Calculated properties

## InGa5Se6 (space group Cm), sheet, 1 layer
PBE+D3(BJ) results
cleaving energy: 0.30 J m⁻²

## GaS (space group R-3m), sheet, 1 layer
PBEsol+D3(BJ) results
cleaving energy: 0.44 J m⁻²

## Ti2ZrHfSe8 (space group P2/m, monoclinic), 2D sheet, 1 layer
PBE+D3(BJ) results
cleaving energy: 0.49 J m⁻²

## As (space group Cmce), sheet, 3 layers
PBE+D3(BJ) results
cleaving energy: 0.68 J m⁻²

## m-GaTe, 2D sheet, 2 layers
PBE+D3(BJ) results
cleaving energy: 0.35 J m⁻²

## beta-GaSe (space group P63/mmc), sheet, 3 layers
MACE-MPA-0+D3(BJ) (machine-learned potential) results
cleaving energy: 0.34 J m⁻²

## SbGaSe2Te (space group R3m, rhombohedral), 2D sheet, 2 layers
PBE+D3(BJ) results
cleaving energy: 0.51 J m⁻²

## MoVO5 (space group P4/n, tetragonal), 2D sheet, 1 layer
rVV10 results
cleaving energy: 0.64 J m⁻²

## SnSiS2Te2 (space group Pm, monoclinic), 2D sheet, 3 layers
PBE+D3(BJ) results
cleaving energy: 0.41 J m⁻²

## tetragonal AgI (space group P4/nmm), sheet, 3 layers
MACE-MPA-0+D3(BJ) (machine-learned potential) results
cleaving energy: 0.27 J m⁻²

## TiS2 (space group P-3m1, trigonal), 2D sheet, 5 layers
LDA results
cleaving energy: 0.43 J m⁻²

## As2Se3 (space group C2/m, monoclinic), 2D sheet, 1 layer
PET-OMAD-S+D3(BJ) (machine-learned potential) results
cleaving energy: 0.81 J m⁻²

## Janus SnSSe (space group P3m1, trigonal), 2D sheet, 3 layers
PBE+D3(BJ) results
cleaving energy: 0.37 J m⁻²

## Al2MgH8 (space group P-3m1, trigonal), 2D sheet, 3 layers
r2SCAN+D3(BJ) results
cleaving energy: 0.40 J m⁻²

## orthorhombic GeSe, 2D sheet, 3 layers
LDA results
cleaving energy: 0.46 J m⁻²

## BiSbSeTe2 (space group Pm, monoclinic), 2D sheet, 2 layers
LDA results
cleaving energy: 0.44 J m⁻²